{"formula": "Ag2Al2La", "sg": "I4/mmm, tetragonal", "xc": "HSE06 hybrid DFT", "lowest zone-centre optic mode frequency (negative when imaginary) [cm^-1]": 60.20}
{"formula": "BaLu2O4", "sg": "Fd-3m, cubic", "xc": "DFT (PBEsol)", "lowest zone-centre optic mode frequency (negative when imaginary) [cm^-1]": 82.73, "average high-frequency dielectric constant": 4.141, "directionally averaged long-wavelength refractive index": 2.035, "extraordinary minus ordinary refractive index": 0.000}